| formula | symmetry | case | theory | result |
|---|---|---|---|---|
| Hf2CBi2 | R-3m | - | r2SCAN+rVV10 | energy above the convex hull 0.0 meV/atom; E_coh 5.88 eV per atom; density of states at the Fermi level 0.32 per eV per atom; unrenormalised electronic heat capacity coefficient 3.75 mJ/(mol K²); crystallographic density D_x 11.89 g/cc; formation enthalpy with spin-orbit coupling -0.640 eV per atom |
| NbV5Sb2 | P-4m2, no. 115 | - | r2SCAN meta-GGA | energy above the convex hull 35 meV/atom; E_coh 4.62 eV per atom; density of states at the Fermi level 0.40 per eV per atom; unrenormalised electronic heat capacity coefficient 7.60 mJ/(mol K²); crystallographic density D_x 7.95 g/cc; formation enthalpy with spin-orbit coupling -0.256 eV per atom |
| Mg5In2 | Ibam, no. 72 | - | r2SCAN meta-GGA | vibrational contribution to the entropy at 50 K 30.8 J/(mol K); vibrational contribution to the entropy at 100 K 91.7 J/(mol K); vibrational contribution to the entropy at 200 K 188.3 J/(mol K); vibrational contribution to the entropy at 298 K 252.7 J/(mol K); vibrational contribution to the entropy at 600 K 371.7 J/(mol K); vibrational contribution to the entropy at 1000 K 459.9 J/(mol K) |
| Sr2NiO3Cl | P4/nmm | (100) surface, 9.5 Å film | PBEsol+DMFT | electronic heat capacity coefficient 15.498 mJ/(mol K²) |
| CuMn3O8 | R-3m, no. 166 | - | r2SCAN+U+rVV10 | energy above the convex hull 149 meV/atom; density of states at the Fermi level 0.15 per eV per atom; unrenormalised electronic heat capacity coefficient 4.2 mJ/(mol K²); crystallographic density D_x 4.76 g/cc |
| LaMo5 | P4/mmm, no. 123 | - | PBEsol+DMFT | electronic heat capacity coefficient 12.564 mJ/(mol K²) |
| Cu3ScIn2O6 | C2/m, no. 12 | - | r2SCAN meta-GGA | average linear thermal expansion coefficient at 300 K 3.096 ppm/K; mode-averaged Grüneisen parameter at T = 300 K 0.503; isobaric heat capacity at 300 K 240.0 J/(mol K); S_298.15 280.8 J/(mol K) |
| ScPdCuZn | F-43m, no. 216 | - | r2SCAN meta-GGA | energy above the convex hull 58 meV/atom; E_coh 3.88 eV per atom; density of states at the Fermi level 0.49 per eV per atom; unrenormalised electronic heat capacity coefficient 4.60 mJ/(mol K²); crystallographic density D_x 7.65 g/cc |